Simulation summary

When Cu2ZnSiS2Se2 (C2) is calculated with vdW-DF3-opt2, the unit cell volume is 311.6 Å³, the number of formula units Z is 2 and the volume per atom is 19.48 Å³.

We ran HSE06+D3 on monoclinic C₆H₈N₂O₄S (P2₁/m) and found that its unit cell volume is 433.9 Å³ and its number of formula units Z is 2.